First-principles data

Pd3Pt4 (space group Immm)
functional: DFT-r2SCAN
log moment slope with log volume: 5.42
hydrostatic bulk modulus: 225 GPa

triclinic Sn₂P₂O₇, conduction-band electrons
functional: r2SCAN + SOC
Seebeck coefficient at 900 K (doping 1e+18 per cm³): -612 μV/K
Seebeck coefficient at 900 K (doping 1e+19 per cm³): -414 μV/K
Seebeck coefficient at 900 K (doping 1e+20 per cm³): -219 μV/K
Seebeck coefficient at 900 K (doping 1e+21 per cm³): -49 μV/K

FrBaAsSe₄ (space group P2₁/m)
functional: r2SCAN+rVV10
energy above hull: 0.0 meV/atom
density: 5.21 g/cm³
formation energy with spin-orbit coupling: -1.156 eV/atom

MgAg₆Al₅ (space group Cmmm)
functional: DFT-r2SCAN
reflectance (450 nm): 69 %
reflectance (550 nm): 69 %
reflectance (633 nm): 76 %
reflectance (650 nm): 76 %

LuSc3N4 (space group P-43m)
functional: r2SCAN-L
hole mass (harmonic mean over directions): 1.739 m_e

AgMg₂InSe₄ (space group Cm), Tb replacing Ag, under the most favorable growth conditions for the defect
functional: r2SCAN+rVV10 with HSE06 band edges
remark: further charges may be stable
formation energy with Fermi level at valence band top (charge +2): 0.37 eV

C14H13BrF4N2O (space group P-1)
functional: r2SCAN+rVV10
mean Bader basin volume (C): 8.7 Å³
mean Bader basin volume (H): 6.0 Å³
mean Bader basin volume (O): 16.7 Å³
mean Bader basin volume (N): 14.2 Å³
mean Bader basin volume (Br): 33.8 Å³
mean Bader basin volume (F): 15.1 Å³

Nb₂FePtSn₂ (space group I-42d)
functional: HSE06 + SOC
undoped carriers of each sign (600 K): 5e+15 per cm³
undoped carriers of each sign (900 K): 3.4e+17 per cm³